First-principles data

| Compound | Space group | Functional | Result |
|---|---|---|---|
| Tl$_{6}$MoBr$_{12}$ | P-1 | r²SCAN+rVV10 | conventional cell volume (Z = 1) 608.4 Å³ |
| orthorhombic perovskite strontium plumbate | - | rVV10 | conventional cell volume (Z = 4) 310.6 Å³ |
| RhIr8 | I4/mmm | DFT-r2SCAN | conventional cell volume 254.5 Å³; number of atoms in the cell 18; volume per atom 14.14 Å³ |
| inverse perovskite LiSrH3 | Pm-3m | DFT-PBEsol | conventional cell volume 52.92 Å³; number of atoms in the cell 5; volume per atom 10.58 Å³ |
| tellurium | Cmmm | DFT-PBE | conventional cell volume 65.48 Å³; number of atoms in the cell 2 |
| moschelite (HgI) | I4/mmm | MACE-MPA-0+D3(BJ) (machine-learned potential) | conventional cell volume 290.0 Å³; number of atoms in the cell 8 |
| Ca$_{6}$N$_{2}$BiSb | Fm-3m | PET-OMAD-S+D3(BJ) (machine-learned potential) | conventional cell volume (40 atoms) 856.1 Å³ |
| MoSTe | R3m | r²SCAN+D3(BJ) | conventional cell volume (hexagonal axes) 191.1 Å³; number of formula units Z 3 |
| Ru$_{2}$SnGe | P4/mmm | DFT-r2SCAN | conventional cell volume 60.32 Å³; number of formula units Z 1 |
| Ta$_{2}$Nb$_{2}$CrN$_{5}$ | C2/m | SevenNet-l3i5 (machine-learned potential) | conventional cell volume (20 atoms) 209.4 Å³ |
| WMoSi$_{4}$ | Cmmm | DFT (LDA) | conventional cell volume (12 atoms) 157.2 Å³; volume per atom 13.10 Å³ |
| Cu2Nb8O21 | C2/m | DFT-r2SCAN | conventional cell volume 682.0 Å³; number of formula units Z 2; volume per atom 11.00 Å³ |
| TiNi$_{3}$Pt | Cm | DFT-r2SCAN | conventional cell volume (10 atoms) 123.5 Å³ |
| Ga$_{5}$As$_{4}$Sb | I-4 | DFT-PBEsol | conventional cell volume 474.6 Å³; number of formula units Z 2 |
| NiInBi | P6$_{3}$mc | DFT-HSE06 | conventional cell volume (6 atoms) 131.9 Å³; volume per atom 21.98 Å³ |
| Ag4Sn3Se8 | R-3m | r²SCAN+rVV10 | conventional cell volume (hexagonal axes) 1103 Å³; number of formula units Z 3 |
| BaSnGeSbAs | Pmm2 | DFT-HSE06 | conventional cell volume 632.4 Å³; number of formula units Z 4 |
| Cd$_{6}$S$_{3}$SeTe$_{2}$ | C2/m | DFT-r2SCAN | conventional cell volume 559.9 Å³; number of formula units Z 2 |
| ZrNbWO$_{6}$(AsO$_{4}$) | P2 | r²SCAN+rVV10 | conventional cell volume 185.9 Å³; number of atoms in the cell 14; volume per atom 13.28 Å³ |
| Ga$_{8}$Al$_{2}$N$_{4}$As$_{5}$P | Pm | DFT-PBEsol | conventional cell volume (20 atoms) 352.4 Å³ |
| Fe3CuSb12 | R-3 | DFT-r2SCAN | conventional cell volume (hexagonal axes, 48 atoms) 1154 Å³ |
| ThTe2 | R-3m | HSE06+D3 | conventional cell volume (hexagonal axes) 336.5 Å³; number of formula units Z 3; volume per atom 37.39 Å³ |
| Sc$_{2}$TiSnO$_{6}$ | P6$_{3}$/mcm | r²SCAN+rVV10 | conventional cell volume 294.2 Å³; number of formula units Z 2; volume per atom 14.71 Å³ |
| Na2Cu2MgSe4 | C2/m | DFT-r2SCAN | conventional cell volume 371.7 Å³; number of atoms in the cell 18 |
| Cd2Zn2S3Te | P3m1 | PBEsol+U | conventional cell volume 188.3 Å³; number of formula units Z 1 |
| Ge$_{3}$Br$_{5}$F | Cm | r²SCAN+rVV10 | conventional cell volume 1097 Å³; number of atoms in the cell 36 |
| In$_{3}$AlSb$_{4}$ | Amm2 | DFT-r2SCAN | conventional cell volume (16 atoms) 538.6 Å³ |
| matlockite PbFCl | - | SevenNet-0 (machine-learned potential) | conventional cell volume (Z = 2) 126.4 Å³; volume per atom 21.07 Å³ |
| Li$_{3}$PTeSe$_{3}$ | Cm | MACE-MPA-0 (machine-learned potential) | conventional cell volume 407.0 Å³; number of atoms in the cell 16; volume per atom 25.44 Å³ |
| LuAuBi | F-43m | r²SCAN+rVV10 | conventional cell volume 312.6 Å³; number of atoms in the cell 12; volume per atom 26.05 Å³ |
| CaAuSb | Amm2 | DFT-PBEsol | conventional cell volume (6 atoms) 152.1 Å³ |
| InGa$_{2}$P$_{3}$ | P6$_{3}$mc | DFT-PBEsol | conventional cell volume 261.8 Å³; number of formula units Z 2 |